compound & space group & functional & remark & result \\
\hline
MoS4Ta & P-6m2 & PBE+D3(BJ) & - & volume of the conventional unit cell (Z = 1) 108.2 Å³ \\
Al3SbTe3 & Pmn21 & r2SCAN+rVV10 & - & volume of the conventional unit cell (14 atoms) 433.0 Å³ \\
mazorite (Ba3O8P2) & - & DFT (r2SCAN) & - & volume of the conventional unit cell (hexagonal axes, Z = 3) 574.6 Å³ \\
AlCu & P4/mmm & SevenNet-l3i5 (machine-learned potential) & doubtful: it relaxed to a cell whose proportions differ from the given one's by over 8% & volume of the conventional unit cell 26.88 Å³; number of formula units Z 1 \\